Simulation summary

BRe3 in Cmcm, orthorhombic; revPBE; volume of the conventional unit cell (16 atoms) 201.9 Å³; volume per atom 12.62 Å³
NbO2 in P63/mmc, hexagonal; r²SCAN; volume of the conventional unit cell (Z = 2) 76.32 Å³
O6Sr2TiZr in I4/m, tetragonal; rigid-ion Morse (force field); volume of the conventional unit cell 261.9 Å³; number of atoms in the cell 20
LiGa3 in Pm-3m; PBEsol; volume of the conventional unit cell 64.72 Å³; number of formula units Z 1
BeLi2MnP2 in P4/nmm, tetragonal; r2SCAN+rVV10; volume of the conventional unit cell 176.5 Å³; number of atoms in the cell 12
ZrTi2N3I3 in Pmmn; PBE; volume of the conventional unit cell (Z = 2) 449.1 Å³
CaCu5-type LaNi5; B3LYP; volume of the conventional unit cell 89.82 Å³; number of atoms in the cell 6; volume per atom 14.97 Å³
RbAuBr4 in P21/c; r2SCAN+rVV10; volume of the conventional unit cell (12 atoms) 391.0 Å³
LiO3Ta in Cmcm, orthorhombic; PBEsol; volume of the conventional unit cell 279.5 Å³; number of atoms in the cell 20
Al2CoPt in P4/mmm, tetragonal; PBE; volume of the conventional unit cell 52.95 Å³; number of formula units Z 1; volume per atom 13.24 Å³
matlockite-type BrCaF; r²SCAN; volume of the conventional unit cell 124.3 Å³; number of formula units Z 2
OPoSr2 in P4/nmm, tetragonal; LDA; volume of the conventional unit cell (Z = 2) 210.0 Å³
LuCrSeS in Cm; r²SCAN; volume of the conventional unit cell 184.3 Å³; number of formula units Z 2
hcp Sn in P63/mmc, hexagonal; GFN1-xTB (tight binding); volume of the conventional unit cell (2 atoms) 40.12 Å³
Ca7Cl12S in R-3, rhombohedral; r2SCAN+rVV10; volume of the conventional unit cell (hexagonal axes, 60 atoms) 1705 Å³
TiMo3 in R-3m; PBEsol; volume of the conventional unit cell (hexagonal axes) 183.2 Å³; number of formula units Z 3
Ga3PAs2 in P3m1; SevenNet-l3i5 (machine-learned potential); volume of the conventional unit cell (Z = 1) 136.0 Å³; volume per atom 22.66 Å³
IrMgRhY in F-43m, cubic; r²SCAN; volume of the conventional unit cell (16 atoms) 279.4 Å³; volume per atom 17.46 Å³
InAl2P2Sb in P3m1; PBEsol; volume of the conventional unit cell 146.8 Å³; number of formula units Z 1
NiO6V2 in P-1, triclinic; r2SCAN+U+rVV10; volume of the conventional unit cell (27 atoms) 288.9 Å³; volume per atom 10.70 Å³
AsCl2H5 in Imm2, orthorhombic; rev-vdW-DF2; volume of the conventional unit cell (Z = 2) 308.5 Å³
Ba2O4Os in I4/mmm, tetragonal; r2SCAN+rVV10; volume of the conventional unit cell (14 atoms) 212.5 Å³; volume per atom 15.18 Å³
C4Fe8Ga in I4/m, tetragonal; PBEsol; volume of the conventional unit cell 245.2 Å³; number of atoms in the cell 26
InCdAs2 in P2/m; PBEsol; volume of the conventional unit cell (4 atoms) 92.93 Å³